Simulation summary

With r²SCAN+U, we obtain for rhombohedral Sr3FeRhO6 (R-3c, rhombohedral) a cell volume per atom of 13 A^3/atom. Calculations on monoclinic BaGe2F6 (C2/c, monoclinic) with r²SCAN yield a static dielectric constant of 7. Calculations on triclinic InCrSn2Cl8 (P-1, triclinic) with HSE06 yield a largest sphere-integrated Cr moment magnitude of 2.74 Bohr magnetons. Calculations on monoclinic PdAu2F8(010) surface (P2_1/c, monoclinic) (F-terminated, with Au beneath) with r²SCAN yield an outward displacement of the outermost F atoms relative to the slab centre of 0.35 Å. Calculations on orthorhombic KLa4Ti12Bi18 (Cmmm, orthorhombic) with r²SCAN+rVV10 yield a ΔHf of -0.5 eV per atom. With HSE06, we obtain for monoclinic C10H9BrClNO2 (P2_1, monoclinic) a computed band-gap energy of 4.9 eV. Calculations on CdAl4P4Se (R3m) (at 300 K) with r²SCAN yield a κ-weighted median phonon group velocity for transport along the most conductive direction of 2.5 km s⁻¹ and a median relaxation time of heat-carrying phonons along the highest-κ direction of 14 ps. Calculations on mobile holes (h⁺) in monoclinic C4H5AgN2 (P2_1/c, monoclinic) with HSE06 with spin–orbit coupling yield a peak thermoelectric power factor per relaxation time at 300 K of 11 ×10¹⁰ W/(m K² s), a peak thermoelectric power factor per relaxation time at 600 K of 15 ×10¹⁰ W/(m K² s) and a peak thermoelectric power factor per relaxation time at 900 K of 15 ×10¹⁰ W/(m K² s). With HSE06, we obtain for Sr2PbO4-type cadmium stannate a computed band-gap energy of 2.1 eV. Calculations on tetragonal TiNi9Al2 (P4/mmm, tetragonal) with r²SCAN yield an intensity reflection coefficient at 450 nm of 62 %, an intensity reflection coefficient at 550 nm of 65 %, an intensity reflection coefficient at 633 nm of 68 % and an intensity reflection coefficient at 650 nm of 69 %. With r²SCAN, we obtain for monoclinic InGaAl2P2SbAs (Cm, monoclinic) (-2% biaxial strain parallel to (010)) a strain energy Es of 9.216 meV/atom and a mean in-plane normal stress in the tension-positive convention of -3.007 GPa. Calculations on orthorhombic BiCu3S3 (P2_12_12_1, orthorhombic) with r²SCAN yield a Cu–S nearest-neighbor distance of 2.23 Å and a Bi–S nearest-neighbor distance of 2.60 Å. With r²SCAN+U shifted to the HSE06 gap, we obtain for tetragonal K2MgCrF6 (I4/mmm, tetragonal) a long-wavelength refractive index of 1.43, an electronic part of the relative permittivity (εel) of 2.06, a n at 589 nm of 1.44, a long-wavelength birefringence of 0.000, a Δn(589 nm) of 0.001 and a constringence of 96. Calculations on Cu vacancy in CuHg2AlTe4 (Pmn21) with r²SCAN+rVV10 with HSE06 band edges yield an ε(0/−1) − Ev of 0.03 eV and an Ec − ε(0/−1) of 0.98 eV. Calculations on Pd2B/F-terminated diamond(110) with r²SCAN yield an interfacial energy of -3.33 J/m². With OFR2, we obtain for cubic niobium (Im-3m, cubic) a K0 of 180 GPa. When Nb (Im-3m) is measured, the bulk modulus is 170.3 GPa (bcc). Calculations on a CeO2(110)/Bi2SiO5(110) junction with r²SCAN+rVV10 with HSE06 band edges yield a barrier height for holes going from the film to the substrate of -0.533 eV and a barrier height for electrons going from the substrate to the film of -0.793 eV. Calculations on orthorhombic Sc3MgC (Pmmm, orthorhombic) with r²SCAN yield an average Bader charge of Sc of 1.17 e, an average Bader charge of Mg of -1.03 e and an average Bader charge of C of -2.49 e. Calculations on PtF4 (Fdd2) with r²SCAN yield a single-crystal elastic constant C11 of 82.7 GPa, a single-crystal elastic constant C12 of 53.4 GPa, a single-crystal elastic constant C13 of 25.9 GPa, a single-crystal elastic constant C22 of 92.8 GPa, a single-crystal elastic constant C23 of 31.9 GPa and a single-crystal elastic constant C33 of 38.1 GPa. With r²SCAN, we obtain for Ta–Ti–Si glass (40 at.% Ta, 36 at.% Ti and 24 at.% Si) (remark: a learned potential made the glass; this method failed its lab check) a total thermal conductivity at 100 K of 1.53 W/(m·K), a total thermal conductivity at 150 K of 2.19 W/(m·K), a total thermal conductivity at 200 K of 2.84 W/(m·K), a total thermal conductivity at 250 K of 3.49 W/(m·K), a total thermal conductivity at 400 K of 5.44 W/(m·K) and a total thermal conductivity at 500 K of 6.76 W/(m·K). With Boltzmann equation in PET-MAD, on a structure that the potential relaxed and DFT didn't, we obtain for Zn2SnP2Te (I-4m2) (temperature: 300) a mean lattice thermal conductivity κL at 300 K (BTE, machine learning potential) of 20.29 W/(m·K), a BTE-calculated κ_latt in the direction of easiest heat flow at 300 K (ML interatomic potential) of 23.45 W/(m·K), a LTC in the most thermally resistive direction at 300 K from the phonon Boltzmann equation with MLIP force constants of 13.99 W/(m·K), a ratio of maximum to minimum directional lattice thermal conductivity at 300 K from the Boltzmann transport equation with a machine learning interatomic potential of 1.68, a directionally averaged lattice thermal conductivity κL of the isotopically pure crystal at 300 K from the phonon BTE with an ML potential of 22.21 W/(m·K) and an average phonon broadening relative to mode frequency at 300 K from the BTE with a machine-learning force field of 0.50 %. With r²SCAN with HSE06's shift, we obtain for amorphous Si68H18N14 at 2.015 g/cm³ (remark: a learned potential made the glass; this method failed a lab check: refractive index) a refractive index n at λ = 633 nm of 3.389. With revPBE0, we obtain for monoclinic CdY4Se7 (Cm, monoclinic) (at the lattice parameters of MgY4Se7) a computed band-gap energy of 2.1 eV. Calculations on Li2WO4-IV (C2/c) with r²SCAN yield a distance to the convex hull of 7 meV/atom, an atomization energy per atom of 5.63 eV per atom, a crystal density of 6.04 g/cc and a ΔHf (incl. SOC) of -2.407 eV per atom. When Li2WO4 (trigonal, R-3) is measured, the formation enthalpy is -1604 kJ/mol. Calculations on orthorhombic WMoIrPt (Pmmm, orthorhombic) with LDA yield a lowest zone-centre optic mode frequency (negative when imaginary) of 94.66 cm⁻¹. Calculations on P4/mmm TiAl(101) on Pnma SrCaSi(001) with r²SCAN+rVV10 (remark: this method failed a lab check: work of separation) yield an interfacial work of separation of 1.68 J/m². Calculations on monoclinic LaAuO3 (P2_1/m, monoclinic) with r²SCAN yield an n-type DOS effective mass of 6.2 m₀, a conduction band effective density of states Nc at 300 K of 3.9e+20 per cm³, a ΔE to next CB of 0.72 eV, a mh* of 2.1 m₀, a hole density-of-states effective mass of 2.4 m₀ and a valence band effective density of states Nv at 300 K of 9.1e+19 per cm³. With r²SCAN, we obtain for Nb–Cu–Ni–Ti–Zr glass (30 at.% Nb, 20 at.% Cu, 20 at.% Ni, 15 at.% Ti and 15 at.% Zr) (remark: a learned potential made the glass; this method failed its lab check) a total thermal conductivity at 600 K of 10.6 W/(m·K). With r²SCAN, we obtain for tetragonal ordered Mg0.2Cd0.8O (I4/mmm, tetragonal) a Vzz(Mg) of -1.46 ×10²¹ V/m², an EFG asymmetry parameter η at the Mg site of 0.00, a Mg quadrupolar coupling constant CQ (absolute value) of 7.00 MHz and a highest nuclear quadrupole resonance frequency of magnesium of 2.10 MHz. Calculations on monoclinic Se3S2 (Cc, monoclinic) with r²SCAN+rVV10 (remark: has imaginary modes) yield a lowest phonon frequency ω_min (imaginary shown as negative) of -17 cm⁻¹ and a phonon cutoff frequency of 425 cm⁻¹. Calculations on Sr2Ca2BiSbO (I4mm) with HSE06 with spin–orbit coupling yield an a-axis Seebeck coefficient αa (undoped, T = 600 K) of -89 μV/K, an a-axis Seebeck coefficient αa (undoped, T = 900 K) of -74 μV/K, an undoped c-axis Seebeck coefficient at 600 K of -375 μV/K and an undoped c-axis Seebeck coefficient at 900 K of -172 μV/K. Calculations on FeGa2S4 (I-42m) with r²SCAN yield a distance to the convex hull of 0.0 meV/atom, an atomization energy per atom of 3.92 eV per atom and a crystal density of 3.65 g/cc.